DFT-HSE06 gives ZnGeP2 (C2) a CBM effective mass of 0.18 m_e.